Calculations on Ir<sub>5</sub>Ni in Cm with DFT (r2SCAN) yield a total spin moment per formula unit of 0.00 μB. With DFT (r2SCAN), we obtain for Ti3AlC2 in P63/mmc a total spin moment per formula unit of 0.00 μB. Calculations on USrRbBr<sub>6</sub> in P-31c with r2SCAN+U yield a total spin moment per formula unit of 3.00 μB. With DFT (r2SCAN), we obtain for SrCa2H4Te in R3m a total spin moment per formula unit of 0.00 μB. With LDA+U, we obtain for CoCs<sub>2</sub>Cl<sub>6</sub> in Fm-3m a total spin moment per formula unit of 0.66 μB. With r2SCAN+U, we obtain for RuCrSbO<sub>6</sub> in P4<sub>2</sub>nm a total spin moment per formula unit of 1.00 μB. Calculations on IrMnYbGe<sub>2</sub> in I-4m2 with DFT (r2SCAN) yield a total spin moment per formula unit of 0.1 μB. Calculations on VHfW<sub>2</sub>N<sub>4</sub> in R3m with r2SCAN-L (remark: another spin order may be lower) yield a total spin moment per formula unit of 0.84 μB. Calculations on InHgBSe<sub>4</sub> in I-4 with DFT (r2SCAN) yield a total spin moment per formula unit of 0.00 μB. Calculations on AgMg<sub>4</sub>Sc in P4/mmm with DFT (r2SCAN) yield a total spin moment per formula unit of 0.00 μB. With DFT (r2SCAN), we obtain for KAgLa2Se4 in Imma a total spin moment per formula unit of 0.00 μB. Calculations on BeAg2SiSe2S2 in P1 with r2SCAN+rVV10 yield a total spin moment per formula unit of 0.00 μB. Calculations on Co<sub>2</sub>Fe in Immm with revTPSS yield a total spin moment per formula unit of 5.89 μB. With DFT (r2SCAN), we obtain for AlMn<sub>3</sub>C in Pm-3m (remark: other calculations of this phase find no net moment) a total spin moment per formula unit of 9.33 μB. Calculations on Ti<sub>3</sub>Hf<sub>4</sub>Li<sub>6</sub>Na<sub>6</sub>S<sub>18</sub> in P-1 with DFT (r2SCAN) (remark: the magnetic order is undecided) yield a total spin moment per formula unit of 3.31 μB. Calculations on Ni<sub>3</sub>Cu<sub>3</sub>Co in Imm2 with HISS (remark: another spin order may be lower) yield a total spin moment per formula unit of 4.60 μB. With DFT (LDA), we obtain for Al<sub>2</sub>IrCoO<sub>8</sub> in Immm (remark: another spin order may be lower) a total spin moment per formula unit of 0.53 μB. Calculations on NaLaAs2 in P21/m with hybrid DFT (HSE06) yield a total spin moment per formula unit of 0.00 μB. With DFT (r2SCAN), we obtain for Pb<sub>2</sub>YGe in Cmcm a total spin moment per formula unit of 0.00 μB. Calculations on NaLi5B2N4 in P2/m with DFT (r2SCAN) yield a total spin moment per formula unit of 0.00 μB. With r2SCAN+U, we obtain for Li<sub>2</sub>MnVP<sub>2</sub>O<sub>8</sub> in P2<sub>1</sub>/m a total spin moment per formula unit of 0.00 μB. With DFT (r2SCAN), we obtain for Ni<sub>2</sub>PaDyB<sub>8</sub> in Imm2 (remark: 4f moments left out) a total spin moment per formula unit of 0.00 μB. With DFT (r2SCAN), we obtain for HfSiTe in P4/nmm a total spin moment per formula unit of 0.00 μB. Calculations on Ni<sub>3</sub>CuFeY in P-6m2 with LDA (VWN) (remark: another spin order may be lower) yield a total spin moment per formula unit of 3.14 μB. Calculations on Ta<sub>4</sub>Mg<sub>9</sub>Li<sub>10</sub>O<sub>24</sub> in P1 with DFT (r2SCAN) yield a total spin moment per formula unit of 0.00 μB. Calculations on Mn<sub>8</sub>Ge in Fmmm with r2SCAN+rVV10 (remark: the magnetic order is undecided) yield a total spin moment per formula unit of 5.84 μB. With DFT (r2SCAN), we obtain for CuBi<sub>15</sub>Y<sub>16</sub>O<sub>48</sub> in P1 (remark: the magnetic order is undecided) a total spin moment per formula unit of 2.00 μB. With DFT-PBE, we obtain for TlInCo<sub>4</sub> in P-6m2 (remark: another spin order may be lower) a total spin moment per formula unit of 4.27 μB. With DFT (LDA), we obtain for NbMnCoTl in F-43m (remark: not the ground state) a total spin moment per formula unit of 0.00 μB. Calculations on Mo<sub>3</sub>CsTe<sub>6</sub> in P-1 with r2SCAN+rVV10 yield a total spin moment per formula unit of 0.00 μB. Calculations on AgLi<sub>5</sub>O<sub>4</sub> in C2/m with DFT (r2SCAN) yield a total spin moment per formula unit of 0.00 μB. With r2SCAN+U, we obtain for BaCoEr2O5 in Immm, #71 (remark: 4f moments left out) a total spin moment per formula unit of 0.00 μB.